{"formula": "monoclinic CrSnO4", "sg": "P21/c, no. 14", "xc": "DFT-HSE06", "theoretical direct band gap [eV]": 1.71, "theoretical band gap in the presence of spin-orbit coupling [eV]": 1.71}
{"formula": "rhombohedral CoMn2WO6", "sg": "R3, no. 146", "xc": "r²SCAN+U", "theoretical direct band gap [eV]": 2.18}
{"formula": "monoclinic Na3Sc2PuTe6", "sg": "C2/m, no. 12", "xc": "DFT-HSE06", "theoretical direct band gap [eV]": 1.56}
{"formula": "monoclinic Na8Fe2O7", "sg": "P21/c, no. 14", "xc": "DFT-HSE06", "theoretical direct band gap [eV]": 3.48}
{"formula": "rhombohedral K3B6O10Br", "sg": "R3m, no. 160", "xc": "DFT-r2SCAN", "theoretical direct band gap [eV]": 5.93}
{"formula": "rhombohedral CsK(BH4)2", "sg": "R-3m, no. 166", "xc": "DFT-HSE06", "theoretical direct band gap [eV]": 7.20}
{"formula": "monoclinic Cs2RbUSe4", "sg": "P2/m, no. 10", "xc": "DFT-HSE06", "theoretical direct band gap [eV]": 1.77}
{"formula": "rhombohedral Ge2AsP", "sg": "R3m, no. 160", "xc": "DFT-HSE06", "theoretical direct band gap [eV]": 1.82, "theoretical density [g/cm3]": 4.11, "E_hull (compound itself excluded from the hull) [meV atom⁻¹]": 26}